Simulation summary

r2SCAN+rVV10 run on film of cubic YP(100) on hexagonal CrSb(101̄0) finished: work of separation = 1.00 J/m², shortest distance across = 2.51 Å, contact potential = -0.90 eV
r2SCAN+rVV10 run on film of B2 YAg(110) on hexagonal Hf(101̄0) finished: work of separation = 2.73 J/m², shortest distance across = 2.76 Å, contact potential = -0.57 eV
r2SCAN+rVV10 run on film of cubic CoSi(110) on cubic FeNi₃(110) finished: work of separation = 4.45 J/m², shortest distance across = 2.21 Å, contact potential = 0.90 eV
r2SCAN+rVV10 run on film of cubic ZrC(100) on tetragonal FePt(101) finished: work of separation = 2.61 J/m², shortest distance across = 2.03 Å, contact potential = -0.73 eV